Calculated properties

P-62m TaN(11-20) on I4/mmm Ba3In2O6(001) by r2SCAN+rVV10 => shortest nearest-neighbour distance across the interface 1.86 Å
PdCrSe4 in No. 10 by PBEsol+SOC => density of states within about 0.2 eV of the Fermi energy 0.438 states/eV per atom, largest local magnetic moment (spin contribution) 2.718 μ_B, largest orbital moment magnitude on any atom 0.019 μ_B
ν-samarium borate by r²SCAN => ΔHf -3.33 eV atom⁻¹
AcCuO3 in No. 221 by r²SCAN => plasma energy ħω_p 0.57 eV, RMS Fermi velocity 1.75 ×10⁵ m/s, product of electrical resistivity ρ and carrier mean free path λ 289 ×10⁻¹⁶ Ω m²
La2Ga2O2Se3S in No. 26 by SevenNet-0 (machine-learned potential) => frequency of the lowest Γ-point optical mode (negative values denote imaginary frequencies) 41.62 cm⁻¹
La3Cu on amorphous HfO2 by r2SCAN with HSE06 band edges (remark: a learned potential made the glass; doubtful) => Schottky barrier height for holes 4.58 eV
BaAgBiCl6 in P-31c by r2SCAN+rVV10 => hull distance 90 meV atom⁻¹, cohesion energy 3.38 eV atom⁻¹, D_calc 4.17 g/cm3, ΔEf with SOC -1.578 eV atom⁻¹
CuP2Se in No. 61, point defect I_Se, at the chemical potential limit most favorable to the defect by r2SCAN+rVV10 with HSE06 band edges => energy of defect formation with the Fermi level at the gap centre 1.68 eV
zinc orthovanadate (Zn3V2O8) in No. 166 by PBEsol+DMFT => max. long-lived d moment (PM state) 0.054 μ_B, maximum short-time (τ = 0) d-shell moment 1.480 μ_B
Ba4Sr2La2Co4O15 in No. 9 by HSE => theoretical minimum direct band gap 3.13 eV
Sr4RhGa in No. 15 by r²SCAN => magnetic moment on the gallium atom -0.07 μ_B
Zr6CN in No. 149 by GGA-PBEsol => cell volume per atom 18.1 Å3/atom
Na2SrCeS4 in No. 10 by r²SCAN => hull distance 31 meV atom⁻¹, cohesion energy 4.40 eV atom⁻¹, D_calc 3.38 g/cm3
CdSn3S3Se in No. 160 by r²SCAN => ΔHf -0.46 eV atom⁻¹
Ag3Pt3NiSn in No. 38 by PBEsol+DMFT => max. long-lived d moment (PM state) 0.738 μ_B, maximum short-time (τ = 0) d-shell moment 1.040 μ_B
Na2Ta2(P2O7)3 in No. 176 by r²SCAN => SOC-corrected cohesive energy 5.70 eV atom⁻¹
PdRuF6 in No. 148, +1% (0001) biaxial strain, out-of-plane dimension fixed by GGA-PBEsol (remark: doubtful: two programs disagree under PBEsol) => net spin moment 0.00 Bohr magnetons per atom
BiSiTe3 in No. 148, point defect Va_Bi, at the chemical potential limit most favorable to the defect by r2SCAN+rVV10 with HSE06 band edges (remark: further charges may be stable; From another starting structure this defect rearranged the whole cell, so a lower form exists, its energies are upper limits, and its levels may be wrong) => energy of defect formation with the Fermi level at the gap centre 0.37 eV
ordered Cs0.25Rb0.75LuHfO4 in No. 12 by r²SCAN => net spin moment 0.00 Bohr magnetons per atom
CsK2RhO4 in I-42m by r²SCAN => ⟨V_Bader⟩(Cs) 35.7 Å^3, ⟨V_Bader⟩(K) 20.7 Å^3, ⟨V_Bader⟩(Rh) 14.8 Å^3, ⟨V_Bader⟩(O) 18.7 Å^3
BaP8 in P-1, Ge on P's site, site 2i at 0.1 0.73 0.96 by r2SCAN with HSE06 band edges => no-phonon line energy for electron trapping by the defect in charge state 0 1.01 eV, reorganization energy for electron capture by the q = 0 defect 0.19 eV, avg. phonon energy (e⁻ capture at q = 0) 25 meV, HR factor S, lower limit (e⁻ capture, charge state 0) 7.5, classical activation energy for non-radiative electron capture by a centre of charge 0 0.88 eV, emission peak energy for radiative electron capture in charge state 0 0.82 eV
SrMg2As2 in No. 164, hole carriers by HSE06 + SOC => Seebeck coefficient (1e+18 cm⁻³ doping, 900 K) 644 μV K⁻¹, Seebeck coefficient (1e+19 cm⁻³ doping, 900 K) 446 μV K⁻¹, Seebeck coefficient (1e+20 cm⁻³ doping, 900 K) 257 μV K⁻¹, Seebeck coefficient (1e+21 cm⁻³ doping, 900 K) 114 μV K⁻¹
Zr3TaNi2 in Fmm2 by r²SCAN => mean net atomic charge of Zr from Bader analysis 1.00 e, mean net atomic charge of Ta from Bader analysis -0.29 e, mean net atomic charge of Ni from Bader analysis -1.35 e
Sc3S in No. 63 by r²SCAN => cell volume per atom 20.0 Å3/atom
Ag6TaVS8 in P-4m2 by r2SCAN+rVV10 and r2SCAN => elastic tensor component C11 39.0 GPa, elastic tensor component C12 28.1 GPa, elastic tensor component C13 12.4 GPa, elastic tensor component C33 54.8 GPa, elastic tensor component C44 5.4 GPa, elastic tensor component C66 21.1 GPa
Sr2CoGaO5 in No. 36 by r2SCAN+U => n-type DOS effective mass 20 m₀, effective density of states in the conduction band at 300 K 2.2e+21 cm^-3, energy separation to the next conduction band of the same spin 0.00 eV, effective mass of holes 5.5 m₀, density of states effective mass of holes 7.8 m₀, Nv at 300 K 5.5e+20 cm^-3
Pd3Sn in No. 59 by r²SCAN => Fermi-level density of states g(EF) in the presence of SOC 0.37 per eV per atom
La6Mg23Ir in Fm-3m by r²SCAN => volume-normalised absorption cross-section of a small spherical particle in water over 400–700 nm 18 μm²/μm³, volume-normalised absorption cross-section of a small spherical particle in water over 700–1350 nm 3.6 μm²/μm³
Ca2NiRh3Sn4 in No. 115 by r²SCAN => interband imaginary permittivity ε″ at 0.5 eV 94, interband imaginary permittivity ε″ at 0.75 eV 56, interband imaginary permittivity ε″ at 1 eV 31, interband imaginary permittivity ε″ at 1.25 eV 23, interband imaginary permittivity ε″ at 1.5 eV 15, interband imaginary permittivity ε″ at 2 eV 11
Ba3SnTeS4 in No. 63, point defect K_Ba, 8f site at (0, 0.35, 0.02) by r2SCAN+rVV10 with HSE06 band edges (remark: further charges may be stable) => acceptor ionization energy (0/-) 0.68 eV, charge-state transition level (0/-) under the CBM 2.08 eV
zircon-type PbThV2O8 in No. 119 by r²SCAN => minimum V–O interatomic distance 1.71 Å, minimum Th–O interatomic distance 2.42 Å, minimum Pb–O interatomic distance 2.50 Å
SrLaAlGeO6 in No. 216 by HSE => net spin moment 0.00 Bohr magnetons per atom